crystal & space group & method & unit cell volume (8 atoms) [Å³] \\
\hline
Ag2AlF5 & P4/mmm & PBE+D3(BJ) & 115.3 \\